First-principles data

## Sr₂InTaO₆ in #87
MACE-MPA-0 (machine-learned potential) results
cell volume: 278.1 Å³
number of atoms in the cell: 20

## TlCl₂ in #88
r2SCAN+rVV10 results
cell volume: 732.7 Å³
number of formula units Z: 8
volume per atom: 30.53 Å³

## TaAu in #67
DFT (LDA) results
cell volume (Z = 4): 134.5 Å³

## Tm₃Ga₅O₁₂ in #230
HSE06+D3 results
cell volume (160 atoms): 1766 Å³

## Mg₃Hf₂O₇ in #36
DFT (PBEsol) results
cell volume: 535.3 Å³
number of atoms in the cell: 48

## Fr₂TlLuCl₆ in #225
HSEsol results
cell volume (40 atoms): 1403 Å³

## GePb2Te3 in P-3m1
PET-OMAD-S (machine-learned potential) results
cell volume: 184.4 Å³
number of formula units Z: 1

## CsKCoI₄ in #11
r2SCAN+U+rVV10 results
cell volume: 591.4 Å³
number of formula units Z: 2
volume per atom: 42.24 Å³

## Al₄P₂AsSb in #111
DFT (PBE) results
cell volume: 189.2 Å³
number of atoms in the cell: 8

## BaMnSc₂S₅ in #63
DFT (r2SCAN) results
cell volume (36 atoms): 786.6 Å³

## In₂Sn₇ in #162
DFT (r2SCAN) results
cell volume (Z = 1): 244.7 Å³
volume per atom: 27.19 Å³

## Y₂Sc₅N₇ in #166
PET-OMAD-S (machine-learned potential) results
cell volume (hexagonal axes, 42 atoms): 504.7 Å³

## HfPdGa in #62
DFT (r2SCAN) results
cell volume: 205.2 Å³
number of formula units Z: 4

## Ca₂Pd₄CuGa₃ in #115
DFT (r2SCAN) results
cell volume (Z = 1): 182.6 Å³
volume per atom: 18.26 Å³

## Ag₂MgSiS₄ in #82
hybrid DFT (HSE06) results
cell volume (Z = 2): 349.4 Å³

## Rb₃Bi₂ in #15
DFT (PBEsol) results
cell volume (20 atoms): 898.8 Å³
volume per atom: 44.94 Å³